DFT results

CaAuBi₂ [I4/mmm, No. 139]
functional: r2SCAN+rVV10
mean atoms-in-molecules (AIM) charge on Ca: 1.38 e
mean atoms-in-molecules (AIM) charge on Au: -0.77 e
mean atoms-in-molecules (AIM) charge on Bi: -0.31 e

Cs₃La₂CeS₆ [C2/m, No. 12]
functional: r2SCAN+rVV10
mean atoms-in-molecules (AIM) charge on Cs: 0.79 e
mean atoms-in-molecules (AIM) charge on La: 1.93 e
mean atoms-in-molecules (AIM) charge on Ce: 1.89 e
mean atoms-in-molecules (AIM) charge on S: -1.35 e

Zn₂FeV₃O₈ [R3̄m, No. 166]
functional: r2SCAN+U
mean atoms-in-molecules (AIM) charge on Zn: 1.34 e
mean atoms-in-molecules (AIM) charge on Fe: 1.88 e
mean atoms-in-molecules (AIM) charge on V: 1.95 e
mean atoms-in-molecules (AIM) charge on O: -1.30 e

C16H10CdN6S2 [P-1]
functional: r2SCAN+rVV10
mean atoms-in-molecules (AIM) charge on Cd: 1.28 e
mean atoms-in-molecules (AIM) charge on C: 0.19 e
mean atoms-in-molecules (AIM) charge on N: -0.94 e
mean atoms-in-molecules (AIM) charge on H: 0.10 e
mean atoms-in-molecules (AIM) charge on S: 0.14 e